Calculated properties

| formula | space group | theory | remark | result |
|---|---|---|---|---|
| BiAg3 | Pmmn | r²SCAN | - | conventional cell volume 165.1 Å³; number of atoms in the cell 8 |
| molybdenum monophosphide (MoP) | P-6m2 | PET-OMAD-S (machine-learned potential) | - | unit cell volume 28.15 Å³; number of atoms in the cell 2 |
| VNiB | Cmcm | r²SCAN | - | conventional cell volume 113.6 Å³; number of atoms in the cell 12 |
| AgPt3 | P4/mmm | r2SCAN+rVV10 | - | volume of the conventional unit cell 62.05 Å³; number of formula units Z 1; volume per atom 15.51 Å³ |
| Cd3MgSe3Te | P3m1 | PET-MAD-S 1.6 (machine-learned potential) | - | volume of the conventional unit cell 239.2 Å³; number of atoms in the cell 8; volume per atom 29.90 Å³ |
| PdPtSb4 | Imma | PBEsol | - | unit-cell volume (48 atoms) 1120 Å³; volume per atom 23.33 Å³ |
| cubic perovskite monostrontium ruthenate | - | PBE | not the ground state | unit cell volume (Z = 1) 62.76 Å³ |
| Li2CO3 | P3121 | PBE0 | - | conventional cell volume (18 atoms) 175.0 Å³ |
| SnAgAu2 | P4/mmm | PBEsol | - | cell volume (4 atoms) 74.75 Å³ |
| Ca2RhPdZn | Cm | HSEsol | - | volume of the conventional unit cell 202.3 Å³; number of atoms in the cell 10 |
| LiCaCu2Sb2 | P-3m1 | r²SCAN | - | volume of the unit cell (6 atoms) 121.2 Å³ |
| Ga3Al2InN6 | Cm | MACE-MPA-0 (machine-learned potential) | - | unit-cell volume (24 atoms) 287.3 Å³ |
| Ti3NiEu4O12 | P-1 | r2SCAN+U | - | cell volume V 235.0 Å³; number of atoms in the cell 20 |
| ZnCu2Mg2Si | C2/m | r²SCAN | - | volume of the conventional unit cell 174.5 Å³; number of atoms in the cell 12 |
| Ti2Ru4RhAl3 | P4mm | PBEsol | - | volume of the conventional unit cell (Z = 1) 135.9 Å³; volume per atom 13.59 Å³ |
| AgAl | P63/mmc | EAM (force field) | doubtful: it relaxed to a cell whose proportions differ from the given one's by over 8% | unit cell volume (4 atoms) 67.23 Å³ |